We ran PBEsol on LaCoNiP2 in I-4m2 and found that its compression modulus is 116 GPa.